r2SCAN+D4 predicts that CdSbBr2 (space group P-3m1) has a cell volume (8 atoms) of 251.4 Å³ and a volume per atom of 31.42 Å³.

DFT-PBE predicts that AuScZn₂ (space group Fm3̄m, no. 225) has a cell volume (16 atoms) of 265.9 Å³ and a volume per atom of 16.62 Å³.

DFT (r2SCAN) gives AgGa₂LiTe₄ (space group I4̄, no. 82) a cell volume of 486.2 Å³ and a number of formula units Z of 2.

MACE-MPA-0 (machine-learned potential) gives Cd₈Ni₃Pd (space group Pm3̄m, no. 221) a cell volume of 247.6 Å³ and a number of atoms in the cell of 12.